| formula | symmetry | theory | strongest infrared line [cm-1] | strongest infrared line's intensity [km/mol] | total infrared intensity [km/mol] | highest polar longitudinal frequency [cm-1] |
|---|---|---|---|---|---|---|
| CuCoGeS4 | Imma | r2SCAN | 221 | 179 | 1033 | 417 |
| orthorhombic CsFe(HPO4)F2 | C2221 | r²SCAN+U and HSE06 | 3085 | 2037 | 8706 | 3133 |
| triclinic FeVO4·H2O | P-1 | r²SCAN+U and HSE06 | 661 | 1856 | 10812 | 3585 |
| CaNbF6 | P-1 | r²SCAN and HSE06 | 524 | 798 | 3055 | 656 |
| hexagonal strontium dodecaaluminate | P63mc | r2SCAN | 626 | 3376 | 24961 | 914 |
| cubic NaBaIrH6 | F-43m | r2SCAN | 1667 | 5511 | 6144 | 1734 |
| monoclinic Ba2Ti6O11N2 | Cm | r2SCAN | 212 | 4867 | 39856 | 884 |
| KSbF4 | Pmmn | r2SCAN | 241 | 151 | 1685 | 569 |
| Nd2NiMnO6 | P21/c | r²SCAN+U and HSE06 | 443 | 1252 | 8966 | 682 |
| Cu2ZnSnS4 | I-42m | r2SCAN | 234 | 591 | 1748 | 356 |